First-principles data

BaGe2HfO7 [Imma] was studied in DFT-PBEsol, where its volume of the conventional unit cell equals 513.6 Å³ and its number of atoms in the cell equals 44.

Within r²SCAN+rVV10, spinel Cr2CuTe4 is found to have a unit-cell volume (56 atoms) of 1383 Å³.

Within DFT-PBEsol, Ag3Au3In2 [C2] is found to have a volume of the unit cell of 568.9 Å³ and a number of formula units Z of 4.

Within BEEF-vdW, Te2P2S [R-3m] is found to have a unit cell volume (hexagonal axes) of 366.7 Å³, a number of atoms in the cell of 15 and a volume per atom of 24.45 Å³.

K5Mn2O7Rb [Pc] was studied in PBE+U, where its conventional cell volume (Z = 2) equals 585.3 Å³ and its volume per atom equals 19.51 Å³.

Within DFT-PBEsol, Co2MoY2 [Immm] is found to have a unit-cell volume of 179.8 Å³, a number of formula units Z of 2 and a volume per atom of 17.98 Å³.

AsBa4Cd2P3 [Cm] was studied in DFT-PBEsol, where its cell volume V equals 605.0 Å³ and its number of atoms in the cell equals 20.

Within DFT-r2SCAN, N2TaV [P4/mmm] is found to have a unit-cell volume (4 atoms) of 40.38 Å³ and a volume per atom of 10.10 Å³.